| Formula | Symmetry | System | Functional | Remark | Result |
|---|---|---|---|---|---|
| cesium tetrathioarsenate | Pnma, #62 | Mo dopant on an As site (MoAs) | r²SCAN+rVV10 with HSE06 band edges | - | emission FWHM at 300 K for hole capture in charge state 0 0.43 eV |
| CaCl2-type calcium dibromide | Pnnm, #58 | - | r²SCAN | - | calculated direct gap Eg^dir 5.18 eV |
| Hf3CoN | Cmcm | - | r²SCAN | - | E_form -1.01 eV per atom |
| LiHo3Ge2O8F2 | C2/c | Li vacancy | r²SCAN with HSE06 band edges | further charges may be stable | E_ZPL (electron capture, initial charge 0) 4.58 eV; structural relaxation energy after a defect of charge 0 captures an electron 1.52 eV; average phonon energy for electron capture in charge state 0 46 meV; lower bound on the HR factor for electron capture at charge 0 33.2; classical barrier for electron capture by multiphonon emission at a center of charge 0 1.53 eV; PL peak position for radiative electron capture by the 0 charge state 3.06 eV |
| CaZrPb2O6 | P4mm, #99 | - | MACE-MPA-0 (machine-learned potential) | doubtful: it relaxed to a cell whose proportions differ from the given one's by over 8% | V/N 16.6 Å^3/atom |
| diamond cubic elemental silicon | - | Bi–N complex (BiSi–NSi) | HSE06 | - | binding energy of the complex (positive = bound) for Bi_Si¹⁺ + N_Si¹⁻ ⇌ (Bi_Si–N_Si)⁰ 1.76 eV |
| Li3Pm3ZrSe8 | R-3m | - | r²SCAN+rVV10 | - | E(VB) − E(VB−1) 0.10 eV |
| CaBiFeO5 | P21/c | - | r²SCAN+U | - | electron density-of-states effective mass 0.71 mₑ; conduction-band effective DOS at 300 K 1.5e+19 per cm³; separation between the lowest conduction band and the next one of the same spin 0.50 eV; effective mass (holes) 11 mₑ; mdh* 10 mₑ; NV (300 K) 7.9e+20 per cm³ |
| Sc2MgRh5B2 | P4/mbm | - | r²SCAN | - | magnetic moment 0.00 μB/atom |
| Ta2NbS4 | Pm, #6 | - | PET-MAD-S 1.6 (machine-learned potential) | - | G_Hill 60.27 GPa; Young's modulus (Voigt–Reuss–Hill average) 148.3 GPa; isotropic Poisson ratio (VRH) 0.230; longitudinal sound speed in the polycrystalline material 4.889 km s⁻¹; polycrystalline shear wave velocity 2.895 km s⁻¹; elastic Debye temperature θD 356.3 K |
| PuO(CO3) | P63/mmc | - | r²SCAN+U | - | C-site Vzz 2.94 ×10²¹ V/m²; C quadrupolar asymmetry parameter ηQ 0.03 |
| Na2ScMnSe4 | P2/m | - | r²SCAN+rVV10 | doubtful: it includes the strain energy of another functional's geometry | E_form -1.42 eV per atom |
| Cu3VTeS3(0001) slab | R3m, #160 | top layer V, then Te, from the bulk band edges | r²SCAN | - | VBM depth below vacuum 4.26 eV |
| BaFCl | P-6m2, #187 | - | r²SCAN | - | lowest optical-branch frequency at the BZ center (negative for an imaginary mode) 97.63 1/cm; average lattice thermal conductivity at 300 K 2.055 W/m·K; κph ∥ c at 300 K 1.556 W/m·K; directionally averaged lattice thermal conductivity at 300 K without isotope scattering 2.061 W/m·K |
| SrAlSi(10-10) slab | P-6m2, #187 | top layer Al, then Si and, on the other side, top layer Sr, then Si | r²SCAN | - | mean specific surface energy 0.99 J/m²; mean direction-averaged surface stress (tensile positive) 1.4 N/m |
| MnGeN2 | Pna21 | - | r²SCAN and HSE06 | - | static dielectric constant ε0 10.1 |
| KLiTe | P4/nmm, #129 | electrons in the conduction band | HSE06 with spin–orbit coupling | - | thermopower S with 1e+18 carriers/cm³ at 900 K -468 μV K⁻¹; thermopower S with 1e+19 carriers/cm³ at 900 K -275 μV K⁻¹; thermopower S with 1e+20 carriers/cm³ at 900 K -117 μV K⁻¹ |
| Nb2RhPd6 | C2/m, #12 | - | r²SCAN | - | mean imaginary part of the interband dielectric function from 800 to 2500 nm 51 |
| ordered TiVGe0.5Si0.5 | P4mm, #99 | - | r²SCAN | - | calculated bandgap energy 0.00 eV |
| Sn0.879Si0.121Se2 | P-3m1 | random alloy | HSE06 | - | calculated bandgap energy 1.19 eV |
| CaMg2As2(10-12) slab | P-3m1, #164 | top layer a half layer of Ca, then Mg, from the bulk band edges | r²SCAN | - | VBM depth below vacuum 3.56 eV |
| TiGe2O6(100) slab | C2/c, #15 | top layer a half layer of O, then Ge, a half layer of O and O | r²SCAN | - | outward relaxation of surface O atoms relative to the slab center 0.00 angstrom |
| L12 Fe3Pt | Pm-3m | - | r²SCAN | - | PDOS(EF) of iron 3d orbitals per eV per atom of Fe 1.00; PDOS(EF) of platinum 5d orbitals per eV per atom of Pt 0.25 |
| CrAlP | I4mm, #107 | - | r²SCAN shifted to the HSE06 gap | - | ordinary-ray index of refraction at a wavelength of 589 nm 5.42; nc(589 nm) 5.71 |